Crystal	Symmetry	System	Method	Remark	Result
Rb$_{3}$SbBr$_{6}$	No. 225	at 1.5 GPa	SCAN	-	computed energy gap 3.07 eV
TiVMoO6	P42nm	-	HSE06	-	computed energy gap 1.67 eV
WCo	No. 51	-	r2SCAN	-	longest W–X distance (X = first-shell neighbor) 2.728 Å
Tl$_{2}$(IO$_{3}$)$_{3}$	No. 2	-	r²SCAN shifted to the HSE06 gap	-	long-wavelength refractive index 2.09; optical dielectric constant 4.38; real refractive index (589 nm) 2.18; double refraction at long wavelengths 0.142; birefringence Δn at 589 nm 0.167; ν$_{d}$ 17
K$_{2}$La$_{2}$SnS$_{6}$	No. 12	-	r²SCAN+rVV10	-	principal EFG component V$_{zz}$ at the K site -1.73 ×10²¹ V/m²; EFG asymmetry parameter η at the K site 0.13; absolute value of the nuclear quadrupole coupling constant of potassium 2.52 MHz; position of the highest-frequency peak in the potassium NQR spectrum 1.27 MHz; principal EFG component V$_{zz}$ at the La site 7.97 ×10²¹ V/m²; EFG asymmetry parameter η at the La site 0.21
Na$_{2}$Cr$_{2}$AsS$_{6}$	No. 12	-	r2SCAN	-	saturation magnetization 0.27 T
C$_{2}$H$_{6}$N$_{2}$S	No. 2	-	r²SCAN+rVV10	-	incompressibility 12 GPa
Pt$_{3}$Cu$_{2}$	No. 164	-	PBEsol	-	lowest optical phonon frequency at Γ (imaginary shown as negative) 38.66 cm⁻¹
CsCl-type SmCd	Pm-3m	-	r2SCAN	-	Im ε$_{inter}$ at ħω = 3 eV 13; Im ε$_{inter}$ at ħω = 5 eV 4.4
C$_{5}$H$_{6}$O$_{3}$	No. 19	-	HSE06	-	computed minimum direct energy gap 6.33 eV; computed E$_{g}$^SOC 6.26 eV
HfGeO$_{4}$ (hafnium germanate)	No. 119	-	RPA@r²SCAN	-	ΔH$_{f}$ -2.68 eV/atom
a-Ta$_{0.9}$Ga$_{0.1}$O$_{2.4}$/GaN interface	-	-	r²SCAN with hybrid band edges	a learned potential made the glass; this method failed a lab check: barrier for electrons	conduction band discontinuity (barrier for electrons) 1.333 eV